Simulation summary

[r²SCAN] CuAu8Ga2 intermetallic (C2/m): DOS(E_F) = 0.26 per eV per atom
[r²SCAN] SrCa4Al5Sn (P-6m2): real dielectric function ε_1(633 nm) = 3.7, imaginary part of the dielectric function at 633 nm = 23
[r²SCAN] vanadium tungsten nitride VW2N3 (R32): volume = 9.6 Å3/atom
[r²SCAN] Zr3Zn3Al2 intermetallic (Cmcm): EFG V_zz (Al) = 1.48 ×10²¹ V/m², asymmetry parameter of the electric field gradient at Al = 0.78, Al quadrupolar coupling magnitude = 5.26 MHz, highest nuclear quadrupole resonance frequency of aluminum = 1.44 MHz
[r²SCAN] TiVIr6 intermetallic (P4/mmm): imaginary part of the dielectric constant due to interband transitions at 0.5 eV = 40, imaginary part of the dielectric constant due to interband transitions at 0.75 eV = 36, imaginary part of the dielectric constant due to interband transitions at 1 eV = 39, imaginary part of the dielectric constant due to interband transitions at 1.25 eV = 52, imaginary part of the dielectric constant due to interband transitions at 1.5 eV = 47, imaginary part of the dielectric constant due to interband transitions at 2 eV = 47
[r2SCAN+U] AgFeGe2O6 (C2/c): maximum spin moment within an atomic sphere = 3.98 μ_B
[r2SCAN+rVV10] Th5GeSe4 (Immm): total magnetic moment per atom = 0.00 Bohr magnetons per atom
[r²SCAN] erbium cobalt silicide Er2CoSi2 (C2/m): minimum Co–Si interatomic distance = 2.33 Å, minimum Er–Si interatomic distance = 2.86 Å